Calculated properties

compound; symmetry; system; theory; interstitial hydrogen's donor level below the conduction-band bottom, by DD-RSH-CAM [eV]; defect's acceptor level by DD-RSH-CAM, above the valence-band top [eV]; defect's deepest level by DD-RSH-CAM, from the nearer band edge [eV]
monoclinic NaSrGaO3; Cc; H interstitial (H_{i}); the study of a defect in DD-RSH-CAM (on r2SCAN's structures); 1.02; 5.58; 1.02